Calculated properties

Task: estimate the DFT-HSE06 result for the Na 1s core level of NaBeSb (space group #194).
Answer: binding energy from the valence band top 1070.05 eV

Task: estimate the DFT-r2SCAN result for the Zn 2p core level of tetragonal dizinc titanate (reference: zinc, in space group 194).
Answer: binding energy from the valence band top 1019.54 eV, binding energy shift -2.26 eV, initial state part of the shift -4.22 eV and screening part of the shift 1.96 eV

Q: What does DFT-HSE06 give for the Ta 4f7/2 core level of gamma-Ba$_4$Ta$_2$O$_9$ (space group #176)?
A: The binding energy from the valence band top is 22.27 eV.

Task: estimate the DFT-HSE06 result for the Ca 2p3/2 core level of gamma-calcium orthosilicate.
Answer: binding energy from the valence band top 342.69 eV

Q: What does DFT-r2SCAN give for the K 2p core level of potassium octafluorotantalate(V) (K$_3$TaF$_8$) (space group #186) (reference: potassium, in space group 229)?
A: The binding energy from the valence band top is 291.03 eV, the binding energy shift is -3.57 eV, the initial state part of the shift is -5.68 eV and the screening part of the shift is 2.11 eV.

Task: estimate the DFT-HSE06 result for the S 2p3/2 core level of Ge4SeS3 (space group P-1).
Answer: binding energy from the valence band top 161.09 eV

Task: estimate the DFT-r2SCAN result for the W 4f core level of 2H-WTe2 (space group P63/mmc) (reference: tungsten, in space group 229).
Answer: binding energy from the valence band top 31.37 eV, binding energy shift -0.03 eV, initial state part of the shift 0.05 eV and screening part of the shift -0.08 eV

Task: estimate the DFT-HSE06 result for the Si 2p3/2 core level of Sr3SiO (space group Pnma).
Answer: binding energy from the valence band top 97.90 eV

Task: estimate the DFT-r2SCAN result for the S 2p core level of PtS (space group P42/m) (reference: 2H-TaS2, in space group 194).
Answer: binding energy from the valence band top 162.48 eV, binding energy shift 1.67 eV, initial state part of the shift 1.61 eV and screening part of the shift 0.06 eV

Q: What does DFT-r2SCAN give for the Cd 3d core level of AgCd$_2$GaS$_4$ (space group #31) (reference: cadmium, in space group 194)?
A: The binding energy from the valence band top is 404.35 eV, the binding energy shift is -0.85 eV, the initial state part of the shift is -1.98 eV and the screening part of the shift is 1.13 eV.

Task: estimate the DFT-HSE06 result for the F 1s core level of alpha-aluminium trifluoride (space group #167).
Answer: binding energy from the valence band top 680.22 eV

Task: estimate the DFT-r2SCAN result for the In 3d core level of ordered AgInTe$_{0.5}$S$_{1.5}$ (space group #5) (reference: indium, in space group 139).
Answer: binding energy from the valence band top 444.33 eV, binding energy shift 0.43 eV, initial state part of the shift -0.36 eV and screening part of the shift 0.79 eV